Simulation summary

Task: estimate the DFT-r2SCAN result for O$_{10}$Sc$_{2}$Se$_{3}$ (P2$_{1}$/c) (at 300 K).
Answer: κ$_{L}$ along b 1.1 W/(m·K) and lattice thermal conductivity along the c axis 0.77 W/(m·K)

Task: estimate the DFT-PBEsol result for AlO$_{8}$RbSe$_{2}$ (P$\bar{3}$m1) (remark: doubtful).
Answer: m$_{h}$* (harmonic average over directions) 2.480 m0

Task: estimate the DFT-r2SCAN result for YCoIn4 (Pmma).
Answer: mean Bader charge on yttrium atoms 1.56 e, mean Bader charge on cobalt atoms -0.62 e and mean Bader charge on indium atoms -0.24 e

Task: estimate the DFT-r2SCAN result for La$_{4}$NS$_{3}$ (I4/mmm).
Answer: DOS at E$_{F}$ 0.45 per eV per atom

Q: What does DFT-PBEsol give for Ba3Sc2Cu2O5S2 (I4/mmm) (-2.25% uniaxial strain along [001])?
A: The minimum optical phonon frequency ω$_{min}$ at the Γ point (imaginary modes negative) is 39.20 cm^-1, the relative permittivity ε$_{r}$ (electronic contribution, averaged over directions) is 6.088 and the long-wavelength index of refraction (isotropic average) is 2.467.

Task: estimate the r2SCAN+rVV10 with HSE06 band edges result for a Sb atom occupying a Ge lattice site in Ag$_{2}$CdGeSe$_{2}$Te$_{2}$ (C2).
Answer: zero-phonon line for hole capture in charge state 0 0.49 eV, Franck–Condon relaxation energy on hole trapping by the 0 charge state 0.24 eV, mean phonon energy of the q → q + 1 hole-capture transition with q = 0 13 meV, S (Huang–Rhys, lower bound) for h⁺ capture at q = 0 18.6 and classical activation barrier to radiationless hole capture at a centre of charge 0 0.07 eV

Q: What does HSE06 + SOC give for CaSc2Te4 (P2/m)?
A: The undoped electrical conductivity over relaxation time along the third principal axis at 300 K is 1.5e-05 ×10¹⁸ per Ω m s, the undoped electrical conductivity over relaxation time along the third principal axis at 600 K is 0.0090 ×10¹⁸ per Ω m s and the undoped electrical conductivity over relaxation time along the third principal axis at 900 K is 0.11 ×10¹⁸ per Ω m s.

Q: What does DFT-r2SCAN give for Au$_{4}$Ca$_{3}$Sc (P4/mmm)?
A: The shear modulus is 24.7 GPa, the Young's modulus of elasticity is 65.9 GPa, the Poisson's ratio σ is 0.33, the D$_{calc}$ is 8.86 g/cm3, the bulk modulus is 66.2 GPa and the universal anisotropy is 0.15.

Q: What does DFT-r2SCAN give for F$_{5}$HfRb (Cmce)?
A: The principal EFG component V$_{zz}$ at the Rb site is -1.84 ×10²¹ V/m², the electric field gradient asymmetry η at the rubidium nucleus is 0.93, the magnitude of the Rb quadrupole coupling constant is 5.93 MHz, the frequency of the uppermost Rb NQR line is 3.37 MHz, the principal EFG component V$_{zz}$ at the Hf site is -22.2 ×10²¹ V/m² and the electric field gradient asymmetry η at the hafnium nucleus is 0.13.

Q: What does DFT-r2SCAN give for Y3Pd2AgIn3 (P-62m)?
A: The electron-phonon coupling strength is 0.38, the share of the total EPC constant due to the three lowest-frequency phonon branches is 24 %, the T$_{c}$ is 0.14 K, the anisotropic superconducting transition temperature is 0.19 K, the McMillan T$_{c}$ is 0.17 K and the superconducting transition temperature from the Allen–Dynes formula is 0.17 K.

Q: What does DFT-r2SCAN give for Ge$_{2}$PbSn (Pmc2$_{1}$) (-1.6% biaxial strain in the (001) plane)?
A: The minimum optical phonon frequency ω$_{min}$ at the Γ point (imaginary modes negative) is 27.45 cm^-1.

Task: estimate the SevenNet-l3i5 (machine-learned potential) result for IrO$_{6}$RuSr (P312) (remark: without LO-TO splitting).
Answer: highest Γ-point phonon frequency 592 cm^-1

Task: estimate the LDA+SOC result for GeSiTa$_{2}$ (P2/m).
Answer: D(E) averaged from about 0.2 eV below to about 0.2 eV above E$_{F}$ 0.429 states/eV per atom and mean Fermi velocity ⟨v$_{F}$⟩ 7.311 10⁵ m/s

Q: What does DFT-r2SCAN give for AsLiMo$_{2}$O$_{9}$ (Pmmn)?
A: The hole eff. mass (a direction) is 1.4 m0, the hole eff. mass (b direction) is 7.0 m0 and the hole eff. mass (c direction) is 34 m0.

Q: What does DFT-r2SCAN give for Ag$_{2}$CoLa$_{3}$ (Cmmm)?
A: The number of 4d electrons per silver atom in filled states is 9.8 and the band center ε_4d − E$_{F}$ of occupied Ag states is -5.01 eV.

Task: estimate the phonons at Γ and the response to a field (r2SCAN) result for CuOScSe (P4/nmm) (temperature: 600, bands: hse06, carriers: holes, doping: 21).
Answer: relative permittivity ε$_{r}$ (static, AMSET input) 34.4 and effective polar optical phonon energy 31 meV

Task: estimate the r2SCAN+rVV10 result for the ScGe$_{2}$(010) [Cmcm]/Ba$_{2}$CaWO$_{6}$(110) [I4/m] interface.
Answer: minimum distance across the interface d$_{min}$ 2.03 Å and interface dipole potential step ΔV 0.12 eV

Q: What does DFT-PBEsol give for TaNb2Sb3 (Imm2) (at 1.5 GPa) (remark: without LO-TO splitting)?
A: The highest Γ-point phonon frequency is 250 cm^-1.

Task: estimate the DFT-r2SCAN result for NbNi$_{2}$Ta$_{3}$ (Cmmm).
Answer: D$_{calc}$ 13.46 g/cm3, energy relative to the most stable decomposition products 0 meV atom⁻¹, cohesion energy 6.83 eV atom⁻¹ and DOS(E$_{F}$) 0.92 per eV per atom

Q: What does DFT-PBEsol give for Y2GeS (I-42d)?
A: The atomic volume is 31 Å³/atom.

Task: estimate the DFT-HSE06 result for S$_{4}$Sn$_{3}$ (C2/m).
Answer: computed VBM–CBM gap 1.9 eV

Q: What does DFT-r2SCAN give for AlEu$_{3}$S$_{7}$V (P6$_{3}$)?
A: The principal EFG component V$_{zz}$ at the Al site is -0.25 ×10²¹ V/m², the electric field gradient asymmetry η at the aluminum nucleus is 0.00, the magnitude of the Al quadrupole coupling constant is 0.893 MHz, the frequency of the uppermost Al NQR line is 0.268 MHz, the principal EFG component V$_{zz}$ at the V site is 1.61 ×10²¹ V/m² and the electric field gradient asymmetry η at the vanadium nucleus is 0.00.

Q: What does DFT-r2SCAN give for La2YRhPd2Sn3 (Amm2)?
A: The density of states at the Fermi energy including spin-orbit interaction is 0.36 per eV per atom.

Task: estimate the r2SCAN+rVV10 result for the RbTbSe$_{2}$(0001) [R$\bar{3}$m]/Se(10$\bar{1}$0) [P3$_{1}$21] interface.
Answer: separation work 0.24 J m-2, minimum distance across the interface d$_{min}$ 3.52 Å and interface dipole potential step ΔV -1.81 eV

Task: estimate the HSE06 + SOC result for conduction-band electrons in HfMgS$_{6}$Sc$_{2}$ (R3).
Answer: thermopower at 900 K for a doping level of 1e+18 cm⁻³ -787 μV/K, thermopower at 900 K for a doping level of 1e+19 cm⁻³ -589 μV/K, thermopower at 900 K for a doping level of 1e+20 cm⁻³ -392 μV/K and thermopower at 900 K for a doping level of 1e+21 cm⁻³ -201 μV/K

Q: What does DFT-r2SCAN give for Bi$_{2}$La$_{2}$O$_{7}$ (P2$_{1}$)?
A: The hole eff. mass (b direction) is 5.9 m0, the hole effective mass at 20° from [10$\bar{1}$] is 38 m0 and the hole effective mass at 11° from [101] is 47 m0.

Q: What does r2SCAN+rVV10 give for Nb$_{2}$PdS$_{6}$(20$\bar{1}$) surface (C2/m) (outermost layer S, subsurface 2 S)?
A: The perpendicular relaxation of the outermost sulfur atoms away from the slab's central plane is 0.02 Å.

Task: estimate the DFT-r2SCAN result for BaCa$_{2}$SrZn (P4/mmm).
Answer: plasma frequency 2.47 eV, Fermi velocity v$_{F}$ (rms) 3.37 ×10⁵ m/s, electrical resistivity times electron MFP 29.7 ×10⁻¹⁶ Ω m², plasma frequency along the direction where it is lowest 2.38 eV, maximum plasma energy ħω_p 2.51 eV and resistivity–mean free path product along the best axis 29.1 ×10⁻¹⁶ Ω m²

Q: What does DFT-r2SCAN give for Sc2Rh3Ir3 (Pmmm)?
A: The 400–700 nm absorption cross section per volume of a sphere in water in the small-particle limit is 14 μm²/μm³ and the 700–1350 nm absorption cross section per volume of a sphere in water in the small-particle limit is 2.2 μm²/μm³.

Task: estimate the DFT-r2SCAN result for K$_{2}$Na$_{6}$RbSb$_{3}$(0001) surface (P$\bar{3}$m1) (remark: may be polar).
Answer: surface formation energy 0.4 J m-2

Q: What does DFT-r2SCAN give for Cd$_{4}$SSe$_{3}$ (Pm) (+1.6% biaxial strain in the (001) plane)?
A: The E$_{strain}$ is 3.191 meV atom⁻¹ and the ⟨σ$_{∥}$⟩ (tension positive) is 1.143 GPa.

Task: estimate the DFT-r2SCAN result for BiO$_{3}$Rh (Pnma).
Answer: bismuth phonon band centre 99 cm^-1, rhodium phonon band centre 232 cm^-1 and oxygen phonon band centre 391 cm^-1